- V5Ru (space group Cmmm), (100) in-plane biaxial strain of +1.5%: PET-OMAD-S (machine-learned potential) lowest optical phonon at the zone centre (negative if imaginary) 202.7 cm⁻¹
- Sc3IrO (space group Cmcm): r2SCAN meta-GGA (remark: metallic, and in good metals electrons carry most of the heat) bulk over shear modulus 2.40, longitudinal sound speed 5.40 km/s, transverse sound speed 2.80 km/s, mean sound speed 3.13 km/s, Debye temperature 369 K, minimum lattice thermal conductivity 0.96 W/(m K)
- Zn3Al (space group C2/m), (010) in-plane biaxial strain of +2%: GGA-PBEsol lowest optical phonon at the zone centre (negative if imaginary) 79.37 cm⁻¹
- KAlTe2 (space group I4/mcm): HSE06 hybrid DFT calculated band gap 2.43 eV
- La3Rh4In2 (space group C2/m): r2SCAN meta-GGA unscreened plasma energy of free electrons 3.37 eV, least unscreened plasma energy over polarisations 2.43 eV, lowest plasmon 11.33 eV, sunlight absorbed by an opaque piece 43 %, daylight through a 10 nm film 25 %, width of hyperbolic range 0.00 eV
- Cs4USe5 (space group I4): r2SCAN+rVV10 formation energy -1.35 eV per atom
- magnesium orthotellurate (space group R-3), O self-interstitial: r2SCAN with HSE06 band edges emission width at 300 K (hole capture at charge -2) 0.66 eV
- RhIn3 (space group P42/mnm): TASK density of states within about 0.4 eV of the Fermi level 0.289 states/eV per atom
- YHfF7 (space group P21): r2SCAN meta-GGA elastic constant (C46) 3.9 GPa
- Dy2Zn(SO4)2(TeO3)2 (space group P-1), at a temperature of 300 K: r2SCAN meta-GGA cubic forces at classical thermal displacements percent of harmonic 14
- Mg3CoAu2 (space group P4/mmm): r2SCAN meta-GGA elastic constant C33 116.8 GPa, elastic constant C44 64.86 GPa, Poisson's ratio (Hill average) 0.311, longitudinal speed of sound in a polycrystal 4.128 km/s, transverse speed of sound in a polycrystal 2.163 km/s, elastic Debye temperature 285.8 K
- BaAlNbO5 (space group C2/c), Ti incorporated on the Nb sublattice: r2SCAN with HSE06 band edges (remark: further charges may be stable) transition level below conduction band (+2/+1) 3.50 eV